{"formula": "trigonal WCrAl", "sg": "P3m1, trigonal", "xc": "DFT-r2SCAN", "EFG Vzz (Al) [×10²¹ V/m²]": 1.71, "(Vxx − Vyy)/Vzz at the Al site": 0.00, "magnitude of CQ(Al) [MHz]": 6.04, "max. NQR freq. (Al) [MHz]": 1.81}
{"formula": "orthorhombic Zr3RhPt2In2Al", "sg": "Amm2, orthorhombic", "xc": "DFT-r2SCAN", "EFG Vzz (Rh) [×10²¹ V/m²]": 8.27, "(Vxx − Vyy)/Vzz at the Rh site": 0.19, "EFG Vzz (In) [×10²¹ V/m²]": 5.52, "(Vxx − Vyy)/Vzz at the In site": 0.55, "magnitude of CQ(In) [MHz]": 103, "max. NQR freq. (In) [MHz]": 16.7}
{"formula": "rhombohedral Y4RhZn2Al", "sg": "R-3m, rhombohedral", "xc": "DFT-r2SCAN", "EFG Vzz (Al) [×10²¹ V/m²]": -0.75, "(Vxx − Vyy)/Vzz at the Al site": 0.00, "magnitude of CQ(Al) [MHz]": 2.64, "max. NQR freq. (Al) [MHz]": 0.793}
{"formula": "tetragonal NaAg3Cl4", "sg": "I-42m, tetragonal", "xc": "r²SCAN+rVV10", "EFG Vzz (Na) [×10²¹ V/m²]": 1.08, "(Vxx − Vyy)/Vzz at the Na site": 0.00, "magnitude of CQ(Na) [MHz]": 2.72, "max. NQR freq. (Na) [MHz]": 1.36, "EFG Vzz (Cl) [×10²¹ V/m²]": -6.98, "(Vxx − Vyy)/Vzz at the Cl site": 0.70}
{"formula": "Nb2IrB2", "sg": "Immm", "xc": "DFT-r2SCAN", "EFG Vzz (Nb) [×10²¹ V/m²]": -2.63, "(Vxx − Vyy)/Vzz at the Nb site": 0.16, "magnitude of CQ(Nb) [MHz]": 20.3, "max. NQR freq. (Nb) [MHz]": 3.38, "EFG Vzz (B) [×10²¹ V/m²]": -0.31}
{"formula": "Hf2Co2PdAl5", "sg": "P4/mbm", "xc": "DFT-r2SCAN", "EFG Vzz (Hf) [×10²¹ V/m²]": -31.7, "(Vxx − Vyy)/Vzz at the Hf site": 0.11, "magnitude of CQ(Hf) [MHz]": 2582, "max. NQR freq. (Hf) [MHz]": 553, "EFG Vzz (Co) [×10²¹ V/m²]": 3.08, "(Vxx − Vyy)/Vzz at the Co site": 0.24}
{"formula": "monoclinic Na4CuAuAs2", "sg": "C2/m, monoclinic", "xc": "DFT-r2SCAN", "EFG Vzz (Na) [×10²¹ V/m²]": -0.54, "(Vxx − Vyy)/Vzz at the Na site": 0.32, "magnitude of CQ(Na) [MHz]": 1.35, "max. NQR freq. (Na) [MHz]": 0.686, "EFG Vzz (Cu) [×10²¹ V/m²]": -7.56, "(Vxx − Vyy)/Vzz at the Cu site": 0.50}
{"formula": "tetragonal Li2CePN", "sg": "I4/mcm, tetragonal", "xc": "DFT-r2SCAN", "EFG Vzz (Li) [×10²¹ V/m²]": -0.199, "(Vxx − Vyy)/Vzz at the Li site": 0.14, "magnitude of CQ(Li) [MHz]": 0.193, "max. NQR freq. (Li) [MHz]": 0.097, "EFG Vzz (P) [×10²¹ V/m²]": -0.24, "(Vxx − Vyy)/Vzz at the P site": 0.00}